First-principles data

We ran r2SCAN on La5Pt2Bi in I4/mcm, #140 and found that its ρλ along the worst axis is 40.1 ×10⁻¹⁶ Ω m² and its charge-current spin polarization Pj is 11 %.
We ran r2SCAN on Ti2Ni5Cu in I4/mmm and found that its ρλ along the worst axis is 13.4 ×10⁻¹⁶ Ω m².